Computed values

Ba2CuS3 in Immm, No. 71 / HSE06 hybrid DFT / min. optical phonon freq. at Γ (imag. as negative) 62.36 cm-1